Crystal; Symmetry; Method; Result
CsCl-type RhGa; -; r²SCAN+D4; cell volume (2 atoms) 26.78 Å³
rhombohedral HgZn2S3; R3m; PBEsol; "cell volume (hexagonal axes) 380.0 Å³; number of atoms in the cell 18"
tetragonal TbCoGa5; P4/mmm; PBE; "cell volume (Z = 1) 122.7 Å³; volume per atom 17.53 Å³"
orthorhombic Li2Pt2ZnGe2; Pmm2; PBEsol; cell volume (Z = 1) 105.0 Å³
tetragonal NaLi(N3)2; P-4; r2SCAN; "cell volume 107.4 Å³; number of formula units Z 1"
hexagonal CsLi2CuS2; P-6m2; PBEsol; cell volume (6 atoms) 132.2 Å³
LaAg2Si2; I4/mmm; PBEsol; "cell volume 190.9 Å³; number of atoms in the cell 10"
cubic Mn3Sn; Pm-3m; r2SCAN; "cell volume 67.84 Å³; number of formula units Z 1"